At the AM05 level, MnCo2Al3 in P4/mmm, tetragonal shows an E_form of -0.50 eV per atom. According to r²SCAN + SOC, ScCo2Al in Pmma, orthorhombic has an anisotropy constant K of 1.02 MJ/m³, a magneto-crystalline anisotropy energy E_MCA of 0.19 meV per magnetic atom, a μ₀H_a of 4.6 T, a magnetic hardness parameter √(K/(μ₀M_s²)) of 2.05, a theoretical limit of the magnetic energy product (BH)_max of 61 kJ/m³ and a magnetic polarization J (spin only) of 0.55 T. At the r2SCAN meta-GGA level, Rh2HfSi in Cmcm, orthorhombic shows a L* of 77, a colour parameter a* of 3, a b* of 3 and a C* of 4. According to r²SCAN+rVV10, potassium lanthanum sulfide in R-3m, rhombohedral (temp. 300 K) has a phonon frequency below which 50% of the heat is carried of 65 cm^-1 and a phonon frequency below which 90% of the heat is carried of 119 cm^-1. At the r²SCAN+U level, Y2CrSbO7 in Imma, orthorhombic shows an effective valence band density of states (300 K) of 3.6e+19 cm^-3, a splitting between the top valence band and the next same-spin band of 0.49 eV and an E_VBM − E_VBM(opposite spin) of 1.44 eV. According to r²SCAN+rVV10, US2Cl2 in C2/m, monoclinic has an electron effective mass m* of 14.00 mₑ. According to HSE06 hybrid DFT, BeZn5S6 in P3m1 has an electron effective mass m* of 0.22 mₑ. At the r²SCAN+rVV10 level, Sb-121 Mossbauer data on BaSrSb in P4/nmm, tetragonal shows a Sb Mössbauer isomer shift with respect to InSb of 1.21 mm/s, an eQV_zz(Sb) of -1.14 mm/s, a principal EFG component Vzz at the Sb site of 2.60 ×10²¹ V/m² and a η of the EFG at Sb of 0.00.